Calculated properties

We ran r²SCAN on TiW3 [P4/mmm] and found that its rate of change of the top mode's frequency with pressure is 1.9 cm-1/GPa, its Gruneisen parameter of the highest phonon mode is 1.60, its lowest mode Grüneisen parameter γ$_{i}$, excluding modes below 50 cm-1 is 1.2 and its modulus of volume elasticity is 259 GPa.
When FHfKSe$_{2}$ [#11] is calculated with r2SCAN+rVV10, the K 3p orbital occupancy per atom is 6.0, the occupied K 3p band centre relative to the VBM is -12.96 eV, the Hf 5d orbital occupancy per atom is 2.2, the occupied Hf 5d band centre relative to the VBM is -3.08 eV, the Se 4p orbital occupancy per atom is 4.7 and the occupied Se 4p band centre relative to the VBM is -1.85 eV.
We ran r²SCAN on LiTb5Sn3 [P63/mcm] and found that its DOS at the Fermi level is 0.57 per eV per atom.
We ran r2SCAN, against HSE06's band edges on sulfur-site nitrogen (NS) in Ag$_{2}$CdS$_{2}$Se$_{2}$Si [#5] and found that its acceptor ionization energy ΔE$_{A}$ from the valence band edge is 0.68 eV and its distance of the deepest charge transition level from the closer band edge is 0.68 eV.
When Se$_{4}$TaW [#187] is calculated with r2SCAN+rVV10 (remark: metallic, and in good metals electrons carry most of the heat), the K/μ is 1.71, the speed of longitudinal sound waves is 3.15 km s⁻¹, the shear wave velocity is 1.81 km s⁻¹, the average sound speed v$_{avg}$ is 2.01 km s⁻¹, the Debye temp. is 215 K and the minimal lattice thermal conductivity (k$_{min}$) is 0.49 W m⁻¹ K⁻¹.
When D022 Ni$_{3}$V [#139] is calculated with r²SCAN, the formation enthalpy is -0.2 eV atom⁻¹.
When the (10-11) surface of CdSn2As2 [R-3m] (ending in Cd over Sn) is calculated with r2SCAN+rVV10, the work function φ is 4.1 eV.
When IrNi$_{4}$Sc$_{5}$ [#123] is calculated with r²SCAN, the L* is 67, the a* is 9, the yellowness (b*) is 1 and the chroma (C*$_{ab}$) is 9.
When C$_{15}$H$_{12}$Cl$_{2}$N$_{2}$O$_{2}$ [#2] is calculated with r2SCAN+rVV10, the formation energy relative to the convex hull is 336 meV atom⁻¹, the atomization energy per atom is 5.01 eV atom⁻¹ and the density is 1.58 g cm⁻³.
When Ca$_{2}$Ga$_{3}$Mg [#8] is calculated with r²SCAN, the rigidity modulus is 32.6 GPa, the E is 79.7 GPa, the Poisson's ratio ν is 0.22, the density is 3.85 g cm⁻³, the hydrostatic bulk modulus is 47.3 GPa and the elastic anisotropy (universal index) is 0.85.
We ran r2SCAN+rVV10 on AgInSe$_{4}$Zn$_{2}$ [#186] and found that its calculated energy gap is 0.8 eV.
When Cd4SrO5 [I4/m] is calculated with r²SCAN (remark: without LO-TO splitting), the maximum zone-center phonon frequency (no LO-TO splitting) is 437 cm-1.